Calculations on trigonal silver aluminum sulfide in P3m1 with HSE06 yield a cell volume (4 atoms) of 73.41 Å³.
With PBE, we obtain for Pr2Ni12P7 in P-6 a cell volume (Z = 1) of 269.2 Å³.
Calculations on orthorhombic PdInSn in Pnma with r²SCAN yield a cell volume of 265.6 Å³ and a number of formula units Z of 4.
Calculations on Tl4Ce3MnS8 in R-3m with r2SCAN+rVV10 yield a cell volume (hexagonal axes) of 1263 Å³ and a number of formula units Z of 3.
With r²SCAN, we obtain for monoclinic Zr3Ti2Mn3 in C2 a cell volume (48 atoms) of 881.8 Å³ and a volume per atom of 18.37 Å³.
Calculations on rhombohedral cobalt(III) sulfide in R-3c with MACE-MPA-0 (machine-learned potential) yield a cell volume (hexagonal axes) of 424.9 Å³ and a number of formula units Z of 6.
With r²SCAN, we obtain for MnFe3O8 in C2/m a cell volume (24 atoms) of 225.8 Å³ and a volume per atom of 9.410 Å³.
With HSE06, we obtain for monoclinic Sr2Mg2GaSn in P2_1/m a cell volume of 352.3 Å³ and a number of atoms in the cell of 12.
Calculations on tetragonal BaSrZrSnO6 in P4/nmm with r2SCAN+rVV10 yield a cell volume (Z = 2) of 281.2 Å³ and a volume per atom of 14.06 Å³.
Calculations on triclinic Cu2MnTiO6 in P1 with r2SCAN+U yield a cell volume (Z = 1) of 99.90 Å³.
With rigid-ion Morse (force field), we obtain for rhombohedral Mg2TiGeO6 in R3 a cell volume (hexagonal axes) of 307.3 Å³, a number of atoms in the cell of 30 and a volume per atom of 10.24 Å³.
With PET-OMat-S (machine-learned potential), we obtain for full-Heusler Fe2CoGa in Fm-3m a cell volume of 190.9 Å³ and a number of formula units Z of 4.
With r²SCAN, we obtain for W2OsN in P-6m2 a cell volume of 50.32 Å³, a number of formula units Z of 1 and a volume per atom of 12.58 Å³.
Calculations on monoclinic InZr2N3 in P2_1/m with r²SCAN yield a cell volume (12 atoms) of 188.9 Å³.
Calculations on SrPt2In3 in Cmcm with PET-MAD-S 1.6 (machine-learned potential) yield a cell volume (24 atoms) of 543.2 Å³.
With r²SCAN, we obtain for cubic Ba2MnTeO6 in Fm-3m (remark: not the ground state) a cell volume of 556.1 Å³ and a number of formula units Z of 4.